CaLaGa3O7 (space group Cmm2) was studied in r2SCAN, where its percent change of axes for 1 percent of volume (a) equals 0.39, its percent change of axes for 1 percent of volume (b) equals 0.27 and its percent change of axes for 1 percent of volume (c) equals 0.35.
ZnCN2 (space group I-42d) was studied in r2SCAN, where its percent change of axes for 1 percent of volume (a) equals 0.63 and its percent change of axes for 1 percent of volume (c) equals -0.26.
Within r2SCAN, SmIr2B2 (space group Fddd) is found to have a percent change of axes for 1 percent of volume (a) of 0.43, a percent change of axes for 1 percent of volume (b) of 0.28 and a percent change of axes for 1 percent of volume (c) of 0.29.
Within r2SCAN, y-Y2Si2O7 is found to have a percent change of axes for 1 percent of volume (a) of 0.35, a percent change of axes for 1 percent of volume (b) of 0.32 and a percent change of axes for 1 percent of volume (c) of 0.35.
BaHf(BO3)2 (space group R-3c) was studied in r2SCAN, where its percent change of axes for 1 percent of volume (a) equals 0.09 and its percent change of axes for 1 percent of volume (c) equals 0.82.
Within r2SCAN+rVV10, CaAu2F12 (space group P-4m2) is found to have a percent change of axes for 1 percent of volume (a) of 0.30 and a percent change of axes for 1 percent of volume (c) of 0.41.
BaGa4O7 (space group P63/m) was studied in r2SCAN, where its percent change of axes for 1 percent of volume (a) equals 0.33 and its percent change of axes for 1 percent of volume (c) equals 0.35.